When tetragonal Hf3Ga2 (P4/mbm, #127) is calculated with HSE06, the E_f is -0.49 eV per atom.